Computed values

Eu5Ru2O12 in C2/m was studied in HSE06, where its calculated bandgap equals 2.10 eV. Within PBEsol, Ti3CuZn2 in P4/mmm is found to have a calculated bandgap of 0.00 eV. Within HSEsol, Al3BC in Pnma is found to have a calculated bandgap of 0.97 eV. Cu3V2F12·12H2O in P-1 was studied in HSE06, where its calculated bandgap equals 2.96 eV. Cu5In in Cmmm was studied in r²SCAN, where its calculated bandgap equals 0.00 eV. Zn2Fe3Ge in R-3m (spins up-up-down) was studied in r²SCAN, where its calculated bandgap equals 0.00 eV. Sm5Si3C in P63/mcm was studied in r²SCAN (remark: 4f levels left out), where its calculated bandgap equals 0.00 eV. Cu2IrO5 in C2/c was studied in HSE06, where its calculated bandgap equals 0.46 eV. A (10-10) film of Nb2IrAl3 (about 9 Å thick (on the ordered crystal's own axes)) was studied in PBEsol, where its calculated bandgap equals 0.00 eV. Within HSE06, Li3RhO3 in R-3 is found to have a calculated bandgap of 3.56 eV. USeCl in P-1 was studied in HSE06, where its calculated bandgap equals 1.65 eV. Sr3FeRuO7 in I4mm was studied in HSE06, where its calculated bandgap equals 0.32 eV.